Computed values

[LDA] VTi₃O₈ in C2/m (remark: another spin order may be lower): total spin moment = 0.99 μB/formula unit
[r2SCAN+rVV10] Ga₂PtK in P2₁/c: net moment per formula unit = 0.00 μB
[LDA] Ti4Ir2Co in R-3m: total magnetic moment = 0.00 μB per formula unit
[r2SCANh] Nb₂TaN₅ in Cmcm: magnetic moment = 0.00 μB/formula unit
[rev-vdW-DF2] CuLi₂P in P6₃/mmc: total spin moment = 0.00 μB per formula unit
[r2SCAN+SOC] pyrochlore V₂Lu₂O₇: magnetic moment per formula unit = 2.00 μB
[r2SCAN] Co₄Sc₃Ge₄ in Immm: net magnetic moment = 0.00 μB/formula unit
[PBEsol] Cu₅NiPt₂ in R3m (remark: another spin order may be lower): total magnetic moment per formula unit = 0.62 μB
[r2SCAN] Sc3ZrZn2 in P4/mmm: total magnetic moment = 0.00 μB/formula unit
[r2SCAN+U] Cr₂BiYO₈ in F222: net moment = 2.00 μB/formula unit
[PBEsol] Co₅NiMoTi in Pmm2 (remark: another spin order may be lower): magnetic moment per formula unit = 3.59 μB
[r2SCAN+rVV10] vacancy-ordered double perovskite Rb2HfBr6 in Fm-3m: magnetic moment = 0.00 μB per formula unit
[r2SCAN] Sc2Fe5SnB2 in P4/mbm: net magnetic moment = 0.00 μB/formula unit
[PBEsol+SOC] CuCa₂BaSi₂O₈ in P3̄m1 (remark: another spin order may be lower): magnetic moment = 1.00 μB/formula unit
[r2SCAN] FeB-type LaSi in Pnma: net moment per formula unit = 0.00 μB
[r2SCAN] Fe₈Nb₃Ti in R3m: M_tot per f.u. = 16.37 μB
[HSE06] C15 Cr₂Nb: magnetic moment = 0.20 μB per formula unit
[PBE] Ni₂FeCr in P4mm (remark: another spin order may be lower): net magnetic moment = 2.78 μB per formula unit
[LDA] CoAu2Ni2 in I4mm (remark: another spin order may be lower): net magnetic moment = 2.48 μB per formula unit
[r2SCAN] InRu₂Sc₃ in P4/mmm: total spin moment per formula unit = 0.00 μB
[HSE06] KSr₂Y₂Ge₂O₁₂As in P2₁/m: total spin moment per formula unit = 0.00 μB
[PBEsol] SnAg₃ in Fm3̄m: net moment per formula unit = 0.00 μB
[vdW-DF3-opt2] Mo₂Hf in Fd3̄m: total magnetic moment per formula unit = 0.00 μB
[r2SCAN+rVV10] CsReSiN4 in P-3m1: net magnetic moment = 0.00 μB per formula unit
[LDA] MoO2 in Fm-3m: total magnetic moment per formula unit = 0.00 μB
[r2SCANh] WIn₁₅CuSi₇O₄₀ in Pm: total spin moment = 0.00 μB per formula unit
[r2SCAN+rVV10] Bi2Th5S13 in R-3m: total magnetic moment per formula unit = 0.00 μB
[r2SCANh] NaMg₃H₂As₃O₁₂ in C2/c: magnetic moment per formula unit = 0.00 μB
[r2SCAN] Pt₂CsGe₂ in I4/mmm: total magnetic moment = 0.00 μB/formula unit
[r2SCAN] Fe₃Rb₂Ge₅O₁₄ in P1̄ (remark: another spin order may be lower): magnetic moment = 4.06 μB/formula unit
[HSE06] Al₂Mn₇O₆ in C2/m (remark: another spin order may be lower): total spin moment = 31.51 μB/formula unit
[PBEsol] Pt6Mn5Al in C2/m (remark: not the ground state): magnetic moment = 19.45 μB per formula unit